Measurements on Zr4Fe4Si7 (Co4Zr4Ge7 type, I4/mmm, Z = 4) yield a cell volume V of 867.6 Å³.